Calculated properties

Gd3CuGeS7 (P63) by DFT (r2SCAN) -> elastic tensor component C11 128 GPa, elastic tensor component C12 40.7 GPa, elastic tensor component C13 53.6 GPa, elastic tensor component C33 77.9 GPa, elastic tensor component C44 39.4 GPa
Fe2HfSnO6 (P1) by r²SCAN+U -> elastic tensor component C44 74.4 GPa, elastic tensor component C55 93.2 GPa, elastic tensor component C66 84.6 GPa, elastic tensor component C14 -0.3 GPa, elastic tensor component C15 -2.4 GPa, elastic tensor component C16 -5.4 GPa
InAsTe3 (P21/m) by r²SCAN+rVV10 -> elastic tensor component C44 15.2 GPa, elastic tensor component C55 12.0 GPa, elastic tensor component C66 22.9 GPa, elastic tensor component C15 0.7 GPa, elastic tensor component C25 -0.6 GPa, elastic tensor component C35 1.2 GPa
Nb-Mo compound Nb5Mo (P4/mmm) by DFT (r2SCAN) -> elastic tensor component C11 292 GPa, elastic tensor component C12 137 GPa, elastic tensor component C13 141 GPa, elastic tensor component C33 274 GPa, elastic tensor component C44 23.3 GPa, elastic tensor component C66 22.8 GPa
yttrium scandium nickel antimonide YScNi2Sb2 (Pm) by DFT (r2SCAN) -> elastic tensor component C11 190 GPa, elastic tensor component C12 69.8 GPa, elastic tensor component C13 51.5 GPa, elastic tensor component C22 192 GPa, elastic tensor component C23 51.8 GPa, elastic tensor component C33 209 GPa
tantalum niobium silicide Ta2NbSi6 (C222) by DFT (r2SCAN) -> elastic tensor component C44 148 GPa, elastic tensor component C55 148 GPa, elastic tensor component C66 153 GPa
CsNbB2O6 (Pmn21) by DFT (r2SCAN) -> elastic tensor component C44 7.2 GPa, elastic tensor component C55 86.3 GPa, elastic tensor component C66 10.2 GPa
Cr2Ni3B6 (Amm2) by DFT (r2SCAN) -> elastic tensor component C11 335 GPa, elastic tensor component C12 134 GPa, elastic tensor component C13 180 GPa, elastic tensor component C22 500 GPa, elastic tensor component C23 156 GPa, elastic tensor component C33 525 GPa
scandium copper selenide Sc3CuSe (Cmcm) by DFT (r2SCAN) -> elastic tensor component C44 36.9 GPa, elastic tensor component C55 42.2 GPa, elastic tensor component C66 58.7 GPa
YSc4S6 (Cmcm) by DFT (r2SCAN) -> elastic tensor component C44 32.1 GPa, elastic tensor component C55 51.5 GPa, elastic tensor component C66 76.7 GPa
Zr-Al compound Zr3Al2 (P4/mbm) by DFT (r2SCAN) -> elastic tensor component C11 205 GPa, elastic tensor component C12 56.8 GPa, elastic tensor component C13 82.8 GPa, elastic tensor component C33 152 GPa, elastic tensor component C44 95.0 GPa, elastic tensor component C66 81.4 GPa
CaCu3Ga4 (P4/mmm) by DFT (r2SCAN) -> elastic tensor component C11 134 GPa, elastic tensor component C12 35.5 GPa, elastic tensor component C13 73.6 GPa, elastic tensor component C33 119 GPa, elastic tensor component C44 39.1 GPa, elastic tensor component C66 29.2 GPa
Zr3RhPt2ZnAl2 (Amm2) by DFT (r2SCAN) -> elastic tensor component C11 179 GPa, elastic tensor component C12 144 GPa, elastic tensor component C13 145 GPa, elastic tensor component C22 231 GPa, elastic tensor component C23 121 GPa, elastic tensor component C33 233 GPa
strontium gallium germanide Sr3Ga4Ge4 (C2/m) by DFT (r2SCAN) -> elastic tensor component C46 -7.6 GPa
niobium gold carbide Nb2AuC (R-3m) by DFT (r2SCAN) -> elastic tensor component C11 335 GPa, elastic tensor component C12 107 GPa, elastic tensor component C13 148 GPa, elastic tensor component C33 332 GPa, elastic tensor component C44 79.2 GPa, elastic tensor component C14 33.1 GPa
NbS3-I (P-1) by r²SCAN+rVV10 -> elastic tensor component C24 -0.5 GPa, elastic tensor component C25 0.9 GPa, elastic tensor component C26 -0.2 GPa, elastic tensor component C34 1.0 GPa, elastic tensor component C35 1.6 GPa, elastic tensor component C36 0.0 GPa